DFT results

r2SCAN+D3(BJ) predicts that C₆H₂Cl₂O₄ (space group #14) (at 6 gigapascals) has a longest center-to-vertex distance in the H coordination polyhedron of 1.002 Å and a (V − V0)/V0 of -17.25 %.

r²SCAN gives CsH₅P₂O₈ (space group #2) a longest center-to-vertex distance in the H coordination polyhedron of 1.051 Å.